DFT results

## Be3Cd3Se2Te4 (P3m1, no. 156)
PBEsol results
conventional cell volume (Z = 1): 311.8 Å³

## C16H18FN (C2, no. 5)
r2SCAN+rVV10 results
volume of the unit cell (Z = 4): 1256 Å³

## Y3AlN (Pm-3m)
r2SCAN results
cell volume V: 108.4 Å³
number of atoms in the cell: 5

## RbMg4Sb3 (P4/mmm)
WC results
unit-cell volume: 245.8 Å³
number of atoms in the cell: 8
volume per atom: 30.72 Å³

## NbGeAs (I4mm, no. 107)
PBEsol results
volume of the conventional unit cell: 96.30 Å³
number of atoms in the cell: 6

## BaSr3Mg2Si4O14 (Cm, no. 8)
PBEsol results
unit cell volume (48 atoms): 676.2 Å³

## In3P3Se4S8 (C2)
HSE06+D3 results
volume of the conventional unit cell (Z = 2): 871.2 Å³

## D03 YMg3 (Fm-3m, no. 225)
r2SCAN results
volume of the conventional unit cell (Z = 4): 391.0 Å³

## ZnGaSe2 (I-42m, no. 121)
r2SCAN+rVV10 results
unit cell volume: 396.3 Å³
number of formula units Z: 4
volume per atom: 24.77 Å³

## Co2CuGe (I4/mmm, no. 139)
r2SCAN results
volume of the unit cell (8 atoms): 90.88 Å³

## Zr2W3Cr (R-3m)
PET-OMat-S (machine-learned potential) results
conventional cell volume (hexagonal axes, 18 atoms): 320.9 Å³

## RbKPb2S3 (Cm, no. 8)
PBEsol results
unit cell volume (Z = 2): 458.6 Å³
volume per atom: 32.76 Å³

## Cs2O (I41/amd, no. 141)
PBEsol results
unit-cell volume (12 atoms): 436.6 Å³

## TlLaBr (P-3m1)
r2SCAN+rVV10 results
unit cell volume (6 atoms): 198.4 Å³

## CoIrAsO6 (P-31c)
r2SCAN+U results
cell volume (Z = 2): 187.2 Å³
volume per atom: 10.40 Å³

## RbLiCdS2 (I-4m2, no. 119)
r2SCAN results
cell volume (10 atoms): 244.1 Å³

## Ba3Ta2O7 (I4/mmm)
r2SCAN results
conventional cell volume (24 atoms): 361.0 Å³

## Cu2MoO5 (I41/a, no. 88)
r2SCAN results
unit cell volume: 374.7 Å³
number of formula units Z: 4

## Mn2VO5 (C2/c, no. 15)
r2SCAN+U results
volume of the unit cell: 393.9 Å³
number of formula units Z: 4
volume per atom: 12.31 Å³

## BaAg2SnSe4 (I-42m, no. 121)
r2SCAN results
unit cell volume: 454.1 Å³
number of atoms in the cell: 16
volume per atom: 28.38 Å³

## HfNbN2 (Pmm2, no. 25)
PBEsol results
cell volume (Z = 1): 44.62 Å³

## NaNbO3 (R3m, no. 160)
r2SCAN results
unit cell volume (hexagonal axes): 186.5 Å³
number of formula units Z: 3

## C24H27NO6 (P1)
r2SCAN+rVV10 results
unit-cell volume (Z = 1): 511.0 Å³

## Ca6In5N (R-3c)
r2SCAN results
unit cell volume (hexagonal axes, 72 atoms): 1988 Å³
volume per atom: 27.61 Å³

## LaMn2Si3 (Cmcm, no. 63)
r2SCAN results
unit cell volume: 387.8 Å³
number of formula units Z: 4
volume per atom: 16.16 Å³

## Cs4TiO4 (P-1, no. 2)
r2SCAN results
conventional cell volume: 459.4 Å³
number of atoms in the cell: 18

## B1 NaCl
PET-OMAD-S (machine-learned potential) results
unit cell volume (Z = 4): 176.6 Å³

## UPtGa (P-62m)
GAM results
remark: doubtful
unit cell volume (9 atoms): 185.0 Å³

## Ta2ZnC (R-3m)
PBEsol results
unit cell volume (hexagonal axes, 12 atoms): 167.8 Å³

## CdSnAs2 (R-3m, no. 166)
PBEsol results
unit cell volume (hexagonal axes, 12 atoms): 268.0 Å³

## FeIr3 (Pm-3m, no. 221)
r2SCAN+rVV10 results
remark: not the ground state
volume of the unit cell (4 atoms): 54.82 Å³

## K3Cu2HgF9 (C2, no. 5)
r2SCAN+U results
cell volume (Z = 2): 440.1 Å³